First-principles data

With r2SCAN+rVV10, we obtain for WTiMo2Te8 (Pmm2) (at 0.5 GPa) a longest center-to-vertex distance in the W coordination polyhedron of 2.727 Å and a volume strain εV of -1.532 %.